Calculated properties

| Compound | Space group | Functional | Number of electrons outside the atoms per formula unit |
|---|---|---|---|
| MgPt2Ti2 | P4/mbm | r2SCAN | 0.03 |
| AlPd2Y5 | I4/mcm | r2SCAN | 0.09 |